Calculated properties

Task: estimate the r2SCAN result for Sc5Pd2 (Cccm, No. 66).
Answer: unit-cell volume (28 atoms) 582.7 Å³

Task: estimate the r2SCAN result for CuZr2N3 (P2/c, No. 13).
Answer: unit-cell volume 155.5 Å³ and number of formula units Z 2

Q: What does PBEsol give for CaMgSi3 (Pmn21, No. 31)?
A: The unit-cell volume is 221.7 Å³, the number of atoms in the cell is 10 and the volume per atom is 22.17 Å³.

Task: estimate the MACE-MPA-0 (machine-learned potential) result for cubic BaNbO3.
Answer: unit-cell volume 71.52 Å³ and number of atoms in the cell 5

Task: estimate the r2SCAN result for Au4Be3 (R-3m, No. 166).
Answer: unit-cell volume (hexagonal axes) 293.2 Å³ and number of formula units Z 3

Q: What does LDA give for CaZn3O4 (Amm2)?
A: The unit-cell volume is 207.4 Å³, the number of atoms in the cell is 16 and the volume per atom is 12.96 Å³.

Q: What does r2SCAN give for LiVAu6 (Fm-3m)?
A: The unit-cell volume (Z = 4) is 535.4 Å³ and the volume per atom is 16.73 Å³.

Task: estimate the PBE result for rock-salt NiO (remark: not the ground state; doubtful).
Answer: unit-cell volume (Z = 4) 74.74 Å³

Task: estimate the PBEsol result for TiW2NbO8 (Cmm2, No. 35).
Answer: unit-cell volume 265.0 Å³ and number of atoms in the cell 24

Task: estimate the mBEEF result for Ta3W2 (I4/mmm, No. 139).
Answer: unit-cell volume (Z = 2) 164.1 Å³

Task: estimate the PBEsol result for GeSnSSe (R3m, No. 160).
Answer: unit-cell volume (hexagonal axes) 273.7 Å³ and number of formula units Z 3

Task: estimate the r2SCAN result for Mg7NbBe8Si16P32 (I-4).
Answer: unit-cell volume (Z = 2) 2401 Å³

Task: estimate the r2SCAN result for Sn4C3Ge (P-43m, No. 215).
Answer: unit-cell volume (8 atoms) 151.1 Å³

Task: estimate the LDA result for BaHfAg2Sb4 (P4mm, No. 99).
Answer: unit-cell volume (Z = 1) 196.7 Å³

Task: estimate the HSE06 result for BeScB3O7 (C2221, No. 20).
Answer: unit-cell volume 384.5 Å³, number of atoms in the cell 48 and volume per atom 8.010 Å³

Q: What does r²SCAN+rVV10 give for LiBS3 (P21/c)?
A: The unit-cell volume is 360.2 Å³, the number of atoms in the cell is 20 and the volume per atom is 18.01 Å³.

Q: What does r2SCAN give for CsPF6 (R-3, No. 148)?
A: The unit-cell volume (hexagonal axes, 24 atoms) is 385.7 Å³.

Task: estimate the r²SCAN+rVV10 result for Ga2BN2Sb (P3m1).
Answer: unit-cell volume 168.0 Å³, number of atoms in the cell 12 and volume per atom 14.00 Å³

Q: What does r2SCAN give for K2LaPrO4 (P2/m, No. 10)?
A: The unit-cell volume (8 atoms) is 147.0 Å³.

Task: estimate the r2SCAN result for Cs2SrPbSn3 (P21/m, No. 11).
Answer: unit-cell volume 609.4 Å³ and number of atoms in the cell 14

Q: What does r2SCAN give for CeMgSbN (P4/nmm, No. 129)?
A: The unit-cell volume is 172.0 Å³ and the number of atoms in the cell is 8.

Task: estimate the PBE result for Ti2RuIr2Sn2 (R3m).
Answer: unit-cell volume (hexagonal axes) 366.7 Å³, number of atoms in the cell 21 and volume per atom 17.46 Å³

Q: What does PBEsol give for Zn7S3TeSe3 (Cm, No. 8)?
A: The unit-cell volume is 607.8 Å³ and the number of atoms in the cell is 28.

Task: estimate the PBEsol result for B32 LiGa.
Answer: unit-cell volume (Z = 8) 233.1 Å³ and volume per atom 14.57 Å³

Q: What does SOGGA11 give for YZrCu2In2 (P-6m2)?
A: The unit-cell volume is 131.2 Å³, the number of atoms in the cell is 6 and the volume per atom is 21.87 Å³.

Task: estimate the r2SCAN result for K4AgCl5 (R-3m, No. 166).
Answer: unit-cell volume (hexagonal axes) 859.0 Å³ and number of atoms in the cell 30

Task: estimate the r2SCAN result for PbGe2Si7 (R3m, No. 160).
Answer: unit-cell volume (hexagonal axes, Z = 3) 668.5 Å³ and volume per atom 22.28 Å³

Q: What does WC give for CuZnAs (P63mc, No. 186)?
A: The unit-cell volume is 105.4 Å³ and the number of atoms in the cell is 6.

Task: estimate the HSE06 result for Na2Te5 (C2/m).
Answer: unit-cell volume (Z = 2) 476.4 Å³ and volume per atom 34.03 Å³

Q: What does vdW-DF-cx give for TlSiTe3 (P-31m, No. 162)?
A: The unit-cell volume (10 atoms) is 308.9 Å³.

Q: What does r2SCAN give for Sr2BiVO6 (Cmc21, No. 36)?
A: The unit-cell volume (Z = 4) is 662.0 Å³.

Task: estimate the r²SCAN+U result for LiNi2O4 (Imma, No. 74).
Answer: unit-cell volume (28 atoms) 258.4 Å³